Calculated properties

L21 Fe2VGa; r2SCAN; isochoric heat capacity (50 K): 12.8 J/(mol K); isochoric heat capacity (100 K): 48.4 J/(mol K); isochoric heat capacity (200 K): 81.2 J/(mol K); isochoric heat capacity (298 K): 90.8 J/(mol K); isochoric heat capacity (600 K): 97.6 J/(mol K); isochoric heat capacity (1000 K): 98.8 J/(mol K)
U2O(PO4)2 in Cmce; r2SCAN+U; isochoric heat capacity (50 K): 51 J/(mol K); isochoric heat capacity (100 K): 114 J/(mol K); isochoric heat capacity (200 K): 185 J/(mol K); isochoric heat capacity (298 K): 226 J/(mol K); isochoric heat capacity (600 K): 286 J/(mol K); isochoric heat capacity (1000 K): 308 J/(mol K)
Mg2CoF6 in R3; r2SCAN+U; isochoric heat capacity (50 K): 21.6 J/(mol K); isochoric heat capacity (100 K): 74.7 J/(mol K); isochoric heat capacity (200 K): 151.2 J/(mol K); isochoric heat capacity (298 K): 184.5 J/(mol K); isochoric heat capacity (600 K): 213.3 J/(mol K); isochoric heat capacity (1000 K): 220.5 J/(mol K)
NaLi3(NH2)4 in I-4; r2SCAN; isochoric heat capacity (50 K): 30 J/(mol K); isochoric heat capacity (100 K): 85 J/(mol K); isochoric heat capacity (200 K): 179 J/(mol K); isochoric heat capacity (298 K): 229 J/(mol K); isochoric heat capacity (600 K): 291 J/(mol K); isochoric heat capacity (1000 K): 325 J/(mol K)